Computed values

## Rn in Im-3m, at 3 GPa
HSE06+D3 results
theoretical band gap: 5.73 eV